First-principles data

formula	space group	theory	remark	result
HfO2	P42/nmc	AM05	-	volume of the unit cell (6 atoms) 65.08 Å³
tetragonal CuO₆Sr₂W	I4/m	DFT (r2SCAN)	-	cell volume 249.8 Å³; number of atoms in the cell 20
tetragonal Ge₂LaNiZn	I4̄m2	DFT (PBEsol)	-	volume of the unit cell (10 atoms) 176.9 Å³
tetragonal Ag₃Cu₃Sn₂	P4mm	DFT (PBE)	-	conventional cell volume (Z = 1) 139.1 Å³; volume per atom 17.39 Å³
BaO	P63mc	DFT (PBEsol)	-	cell volume V (Z = 4) 189.0 Å³
Sr4Ni3PdSe8	C2/m	DFT (PBEsol)	-	volume of the conventional unit cell 766.7 Å³; number of atoms in the cell 32; volume per atom 23.96 Å³
monoclinic CoF₆LiTl₂	C2/c	PBE+U	-	cell volume 604.4 Å³; number of formula units Z 4
rhombohedral CdHgSSe	R3m	DFT (PBEsol)	-	cell volume V (hexagonal axes) 322.3 Å³; number of atoms in the cell 12
tetragonal Co₃MnNi₂Pd₂	P4̄m2	DFT (PBEsol)	-	cell volume (8 atoms) 94.99 Å³; volume per atom 11.87 Å³
YMnFeSi2	F222	PET-OMat-S (machine-learned potential)	-	unit-cell volume 918.5 Å³; number of atoms in the cell 60
orthorhombic HfO₄Sn	Cmmm	PET-OMat-S (machine-learned potential)	-	volume of the unit cell 152.2 Å³; number of formula units Z 2
MgZrPdCd	F-43m	DFT (PBEsol)	-	conventional cell volume (16 atoms) 294.7 Å³
Ba2InVO6	P4/mmm	PET-OMAD-S (machine-learned potential)	-	volume of the conventional unit cell 135.0 Å³; number of atoms in the cell 10; volume per atom 13.50 Å³
InVO3	C2	r2SCAN+U	-	conventional cell volume 940.0 Å³; number of formula units Z 16
cubic AgGeSb	F4̄3m	DFT (r2SCAN)	-	cell volume (Z = 4) 282.2 Å³
tetragonal GeHg₂Te₄	I4̄	hybrid DFT (HSE06)	-	cell volume V 468.6 Å³; number of atoms in the cell 14
tetragonal CrGeRh₂	I4/mmm	DFT (r2SCAN)	-	cell volume (8 atoms) 108.8 Å³
ZnPt(CN)2	Cmc21	DFT (r2SCAN)	-	unit cell volume 388.3 Å³; number of formula units Z 4
rhombohedral Ca₂N	R3̄m	PET-OMAD-S (machine-learned potential)	-	unit-cell volume (hexagonal axes) 223.1 Å³; number of formula units Z 3; volume per atom 24.78 Å³
cubic CCo₆Mn₂	Fm3̄m	DFT (r2SCAN)	-	volume of the unit cell (36 atoms) 383.0 Å³; volume per atom 10.64 Å³
hexagonal B₁₂Ga₃IK₃S₁₂Sm	P6₃22	vdW-DF2	-	volume of the conventional unit cell 1415 Å³; number of formula units Z 2; volume per atom 22.11 Å³
orthorhombic HfO₉Pb₃Sn₂	Cmmm	DFT (PBE)	-	unit cell volume (Z = 2) 424.7 Å³; volume per atom 14.16 Å³
GaGe₂NaO₆ pyroxene	-	r2SCANh	-	unit-cell volume (40 atoms) 452.4 Å³
rhombohedral Cd₂InLa₄Tl	R3̄m	DFT (r2SCAN)	-	conventional cell volume (hexagonal axes) 741.6 Å³; number of formula units Z 3; volume per atom 30.90 Å³
orthorhombic Al₂B₃In₃P₈	P222	DFT (r2SCAN)	-	volume of the unit cell 296.6 Å³; number of formula units Z 1; volume per atom 18.54 Å³
Mn2CoNi	I-4m2	MEAM (force field)	-	cell volume (Z = 2) 92.71 Å³
rhombohedral AuBe₆S₁₄TlZn₆	R3	r2SCANh	-	unit cell volume (hexagonal axes) 1505 Å³; number of atoms in the cell 84
tetragonal AlAu₂Zn	P4/mmm	PET-OMat-S (machine-learned potential)	doubtful: it relaxed to a cell whose proportions differ from the given one's by over 8%	volume of the unit cell (4 atoms) 65.27 Å³; volume per atom 16.32 Å³
InGaSb2	P3m1	MS2	-	volume of the conventional unit cell 125.7 Å³; number of atoms in the cell 4; volume per atom 31.43 Å³
trigonal Ag₂Cu₃Pt	P3̄m1	r2SCAN+rVV10	-	unit cell volume (6 atoms) 83.83 Å³
tetragonal BrCl₅Cs₂Li₄	I4̄2m	PET-OMAD-S (machine-learned potential)	-	unit cell volume (24 atoms) 605.5 Å³
cubic NaPd₂	Fd3̄m	DFT (r2SCAN)	-	unit cell volume 424.8 Å³; number of atoms in the cell 24